First-principles data

G0W0 from r²SCAN predicts that PtZn4 [Cm] has a G0W0 electron inelastic scattering length at 5 eV of 2.5 nm, a τh at 2 eV (G₀W₀) of 11.5 fs and an inelastic scattering length of holes at 2 eV in the G0W0 approximation of 3.7 nm.